Computed values

[r²SCAN] Ca₂GdSbO₆ (Pc, #7): spontaneous magnetization = 0.62 T
[r²SCAN] Ca6CoN5 (P63/mcm): one-dimensional rms displacement of Ca atoms at 298 K = 0.088 Å, one-dimensional rms displacement of Co atoms at 298 K = 0.074 Å, one-dimensional rms displacement of N atoms at 298 K = 0.094 Å
[r²SCAN] Th(AsO4)Cl (C2/m): density-of-states mass of conduction electrons = 4.0 m_0, effective density of states in the conduction band at 300 K = 2e+20 cm^-3, energy difference between the first and second conduction bands = 0.46 eV, mh* = 1.8 m_0, valence-band density-of-states effective mass = 9.1 m_0, effective density of states in the valence band at 300 K = 6.9e+20 cm^-3
[an independent-particle absorption spectrum (r2SCAN+rVV10, shifted to HSE06's gap)] ordered MgTe₀.₇₅Se₀.₂₅ (P4̄m2, #115): calculated optical absorption edge minus bandgap = 0.09 eV, birefringence at a wavelength of 589 nm = 0.015, 589 nm refractive index = 2.36
[r2SCAN with HSE06 band edges] Sr₂NbN₃ (C2/c, #15), vanadium atom occupying a niobium lattice site (remark: further charges may be stable): E(+/4+) - E_VBM = 0.11 eV, E_CBM - E(+/4+) = 3.25 eV, E(0/+) - E_VBM = 0.20 eV, E_CBM - E(0/+) = 3.16 eV, E(-/0) - E_VBM = 2.99 eV, E_CBM - E(-/0) = 0.37 eV
[r2SCAN+rVV10] CuIn₄AlSe₈ (P4̄2m, #111): percent change in lattice parameter a per 1% change in volume = 0.34, axial strain εc (%) at a volume strain of 1% = 0.33
[r2SCAN+U] ferric arsenate (P1̄, #2), As_Fe + Fe_As antisite pair, charge: 0: formation energy of a close antisite pair = 2.84 eV
[r²SCAN] TaVO5 (Pnma): Pugh's ratio B/G = 2.60, vl = 6.45 km s⁻¹, vt = 3.25 km s⁻¹, Debye-averaged speed of sound = 3.65 km s⁻¹, characteristic Debye temperature Θ = 427 K, κ_min = 1.1 W m-1 K-1
[r²SCAN] Ni7Sn3 (C2/m): real relative permittivity (n² − k²) at 633 nm = -7.1, ε2 at 633 nm = 16
[GGA-PBEsol] Ba₂CuAgC (P4/mmm, #123): bulk modulus = 50 GPa
[r2SCAN+rVV10] Rb2K2HgSb2 (R-3m): E_above_hull = 0.0 meV/atom, cohesive energy (E_coh) = 1.95 eV per atom, volumetric mass density = 3.62 g cm⁻³, DFT+SOC formation energy = -0.556 eV per atom
[r2SCAN+rVV10] Cs₂NaCmCl₆ (Fm3̄m, #225): highest Cl NQR frequency = 2.64 MHz
[r²SCAN] KFe₂S₃ (Cmcm, #63), T/K = 300: κ-weighted median phonon group velocity for transport along the most conductive direction = 2.3 km s⁻¹, median lifetime of the phonons responsible for heat conduction along the easiest heat-flow direction = 1.9 ps
[r2SCAN+rVV10] Tl₂OsBr₆ (I4/mmm, #139): Os-projected spin moment magnitude from a calculation with spin-orbit coupling = 1.04 μB
[r²SCAN] Co2GaGe (P4/mmm): shear modulus G = 54.5 GPa, Young's modulus of elasticity = 149 GPa, ν = 0.36, volumetric mass density = 9.14 g cm⁻³, bulk modulus (K) = 182 GPa, universal elastic anisotropy (AU) = 0.12
[MACE-MPA-0 (machine-learned potential)] CsCl-type iron rhodium: formation energy = -0.04 eV per atom